DFT results

Ga₄N₂PSb [#38] / r²SCAN / density of states within about 0.2 eV of the Fermi energy 0.140 states/eV per atom
NiRu₂ [#164] / r²SCAN / density of states within about 0.2 eV of the Fermi energy 1.351 states/eV per atom / average band velocity magnitude at E_F 3.764 10⁵ m/s / Drude ħω_p (rms average over x, y and z) 7.531 eV / basal-plane Drude plasma energy ħω_p 8.111 eV / Drude plasma energy ħω_p along the c axis 6.211 eV / orientationally averaged ρλ figure of merit 4.370 10⁻¹⁶ Ω m²
Mg3AgAl3Ge2 [P-62m] / revTPSS / density of states within about 0.2 eV of the Fermi energy 0.307 states/eV per atom
NiPt₃ [#123], +0.8% uniaxial strain along [001] / r²SCAN / density of states within about 0.2 eV of the Fermi energy 0.809 states/eV per atom / average band velocity magnitude at E_F 4.928 10⁵ m/s / spin polarization ratio near the Fermi energy -29.23 % / highest spin magnetic moment among all atomic sites 1.066 μB / energy relative to the unstrained structure 0.542 meV per atom / σ_uniaxial (tensile > 0) 1.507 GPa